First-principles data

compound  symmetry  system  theory  TC (linear response) [K]
FeCuNa3O4  C222_1  transition: Curie  r2SCAN linear response, Monte Carlo  295
CrFeO3  R-3  transition: Curie  r2SCAN linear response, Monte Carlo  509
RuCrSr2O6  Cmc2_1  transition: Curie  PBE+U linear response, Monte Carlo  537